(010) Al<sub>4</sub>CoMg surface (space group Cmcm), slab: large by r2SCAN => H adsorption energy (r2SCAN) -0.29 eV